Calculated properties

r2SCAN+SOC predicts that Fe2AuO in Ima2 has an orbital moments (spins along b, Au) of 0.055 μB and an orbital moments (spins along c, Au) of 0.052 μB.
r2SCAN+SOC gives Y2CoRhB2N2 in P-4m2 an orbital moments (spins along c, Rh) of 0.002 μB, an orbital moments (spins along a, Co) of 0.013 μB and an orbital moments (spins along a, Rh) of 0.002 μB.
r2SCAN+SOC predicts that Sc6Co5Ni in Cmmm has an orbital moments (spins along a, Ni) of 0.028 μB.
r2SCAN+SOC gives Y2FeZnC in P4/mmm an orbital moments (spins along c, Fe) of 0.055 μB.
r2SCAN+SOC predicts that MgTiCoNi in F-43m has an orbital moments (spins along c, Co) of 0.043 μB, an orbital moments (spins along c, Ni) of 0.020 μB, an orbital moments (spins along a, Co) of 0.044 μB and an orbital moments (spins along a, Ni) of 0.009 μB.
r2SCAN+SOC gives Ti2Mn3Al in P6_3/mmc an orbital moments (spins along [110], Ti) of -0.007 μB and an orbital moments (spins along c, Ti) of -0.007 μB.
r2SCAN+SOC predicts that NbFeNi4 in F-43m has an orbital moments (spins along a, Nb) of -0.010 μB, an orbital moments (spins along a, Fe) of 0.056 μB and an orbital moments (spins along a, Ni) of 0.019 μB.
r2SCAN+SOC predicts that TiFeP in P-62m has an orbital moments (spins along c, Ti) of 0.000 μB.
r2SCAN+SOC gives NbMn2Ga5 in I4/mmm an orbital moments (spins along c, Nb) of -0.005 μB and an orbital moments (spins along a, Nb) of -0.005 μB.
r2SCAN+SOC gives Mn3FeRh2As3 in Amm2 an orbital moments (spins along a, Rh) of 0.004 μB and an orbital moments (spins along c, Rh) of 0.002 μB.
r2SCAN+SOC predicts that Rh2VSi in Cmcm has an orbital moments (spins along c, Rh) of 0.003 μB, an orbital moments (spins along c, V) of -0.009 μB, an orbital moments (spins along b, Rh) of 0.002 μB and an orbital moments (spins along b, V) of -0.003 μB.
r2SCAN+SOC gives Ti2V3Al2 in C2/m an orbital moments (spins along b, Ti) of -0.004 μB.
r2SCAN+SOC predicts that TiCrPt6 in P4/mmm has an orbital moments (spins along c, Cr) of 0.057 μB.
r2SCAN+SOC predicts that Co2Rh3Ir3 in Immm has an orbital moments (spins along c, Co) of 0.073 μB and an orbital moments (spins along a, Co) of 0.087 μB.
r2SCAN+SOC predicts that Ti2CoCu in P4/mmm has an orbital moments (spins along c, Ti) of -0.008 μB, an orbital moments (spins along c, Co) of 0.044 μB, an orbital moments (spins along c, Cu) of 0.004 μB, an orbital moments (spins along a, Ti) of -0.008 μB, an orbital moments (spins along a, Co) of 0.045 μB and an orbital moments (spins along a, Cu) of 0.004 μB.
r2SCAN+SOC gives LaVGe in P4/nmm an orbital moments (spins along a, V) of -0.039 μB and an orbital moments (spins along c, V) of -0.033 μB.